monoclinic DyMoO4F (#14) (T/K = 600) was studied in r²SCAN, where its lattice thermal conductivity (k_L) equals 1.5 W/m-K, its phonon thermal conductivity of the isotopically pure crystal equals 1.5 W/m-K, its lattice thermal conductivity at a grain size of 100 nm equals 1.3 W/m-K, its lattice contribution to the thermal diffusivity equals 0.54 mm²/s, its isochoric volumetric heat capacity equals 2.73 MJ/(m³ K) and its heat-capacity-weighted anharmonic phonon linewidth as a percentage of frequency equals 6.4.
ErBiSe3 (P21/m) was studied in r²SCAN+rVV10, where its heat of formation equals -1.28 eV per atom.